LaZnGa (P63/mmc); PET-OMat-S (machine-learned potential); formation energy -0.5 eV per atom
GdCuO2 (P63/mmc); DFT-PBEsol; formation energy -2.4 eV per atom
TcMn3Si4 (R3); DFT-r2SCAN; formation energy -0.4 eV per atom
Li2CeCoO4 (I-42m); r2SCAN+U; formation energy -2.4 eV per atom
Tl2CdSnS4 (I-42m); DFT-r2SCAN; formation energy -0.6 eV per atom
ZnPb5Se6 (C2/m); MACE-MPA-0 (machine-learned potential); formation energy -0.5 eV per atom
B3Al2P4As (R3m); PET-MAD-S 1.6 (machine-learned potential); formation energy -0.3 eV per atom
AuHg2InS4 (Pmn21); r2SCAN+SOC (remark: doubtful: it includes the strain energy of another functional's geometry); formation energy -0.3 eV per atom